{"compound": "NaLiCuAs", "space_group": "Ama2", "method": "SOGGA", "cell volume [Å³]": 288.3, "number of formula units Z": 4, "volume per atom [Å³]": 18.02}
{"compound": "tetragonal Ca8IO2Sb5", "space_group": "I422", "method": "DFT-r2SCAN", "cell volume (32 atoms) [Å³]": 934.1}
{"compound": "rhombohedral CaKN9", "space_group": "R-3m", "method": "DFT-HSE06", "cell volume (hexagonal axes, 33 atoms) [Å³]": 554.1, "volume per atom [Å³]": 16.79}
{"compound": "CuAlNF", "space_group": "P3m1", "method": "BLYP", "cell volume (4 atoms) [Å³]": 50.10, "volume per atom [Å³]": 12.52}
{"compound": "Y4Au3Li", "space_group": "P4/mmm", "method": "vdW-DF3-opt1", "cell volume [Å³]": 184.1, "number of formula units Z": 1, "volume per atom [Å³]": 23.01}
{"compound": "cubic O3RbTe", "space_group": "Fm-3m", "method": "DFT-HSE06", "cell volume (40 atoms) [Å³]": 557.2}
{"compound": "rhombohedral GeSc2Se", "space_group": "R-3m", "method": "r2SCAN-L", "cell volume (hexagonal axes, 12 atoms) [Å³]": 250.3}
{"compound": "B1 OZn", "method": "PBE+D3(BJ)", "cell volume [Å³]": 79.01, "number of atoms in the cell": 8}
{"compound": "triclinic Ge20H46N2O2Zn2", "space_group": "P-1", "method": "rVV10", "cell volume (72 atoms) [Å³]": 1008, "volume per atom [Å³]": 14.00}
{"compound": "Al2Sn2Se3S", "space_group": "Fmm2", "method": "LAK", "cell volume (32 atoms) [Å³]": 884.9}
{"compound": "triclinic In4Mg2S7Se", "space_group": "P-1", "method": "r2SCAN+rVV10", "cell volume [Å³]": 628.0, "number of formula units Z": 2}
{"compound": "ZrRu3B", "space_group": "Pm-3m", "method": "SevenNet-0 (machine-learned potential)", "cell volume [Å³]": 70.76, "number of atoms in the cell": 5}
{"compound": "tetragonal ErGa6", "space_group": "P4/nbm", "method": "DFT-r2SCAN", "cell volume (14 atoms) [Å³]": 260.5, "volume per atom [Å³]": 18.61}
{"compound": "tetragonal As2Mn2Ra", "space_group": "I4/mmm", "method": "r2SCAN+rVV10", "cell volume [Å³]": 238.8, "number of formula units Z": 2}
{"compound": "orthorhombic GeSb", "space_group": "Pmna", "method": "DFT-r2SCAN", "cell volume [Å³]": 387.7, "number of formula units Z": 8, "volume per atom [Å³]": 24.23}
{"compound": "monoclinic Cl6FeKNi", "space_group": "P2_1/m", "method": "r2SCAN+U+rVV10", "cell volume [Å³]": 408.6, "number of formula units Z": 2}
{"compound": "orthorhombic Ga5P3Se3", "space_group": "Pmm2", "method": "r2SCAN+rVV10", "cell volume (Z = 1) [Å³]": 242.8}
{"compound": "tetragonal Bi2SSc2Sr2", "space_group": "I4/mmm", "method": "DFT-PBEsol", "cell volume (Z = 2) [Å³]": 398.7, "volume per atom [Å³]": 28.48}
{"compound": "cubic O5SiSr3", "space_group": "P-43m", "method": "rigid-ion Morse (force field)", "cell volume (Z = 1) [Å³]": 148.1, "volume per atom [Å³]": 16.45}
{"compound": "rhombohedral InSbTe2", "space_group": "R-3m", "method": "r2SCAN+rVV10", "cell volume (hexagonal axes) [Å³]": 376.0, "number of atoms in the cell": 12}
{"compound": "monoclinic Au4HfMn", "space_group": "C2/m", "method": "r2SCAN+rVV10", "cell volume [Å³]": 209.1, "number of atoms in the cell": 12}
{"compound": "cubic AlC28N4Si31", "space_group": "P-43m", "method": "DFT-r2SCAN", "cell volume (Z = 1) [Å³]": 652.8}
{"compound": "monoclinic ordered Ta0.125Nb0.875C", "space_group": "P2/m", "method": "PET-OMat-S (machine-learned potential)", "cell volume [Å³]": 182.5, "number of atoms in the cell": 16, "volume per atom [Å³]": 11.40}
{"compound": "tetragonal Co2Fe3Mn", "space_group": "P4/mmm", "method": "DFT-PBEsol", "cell volume [Å³]": 65.99, "number of atoms in the cell": 6}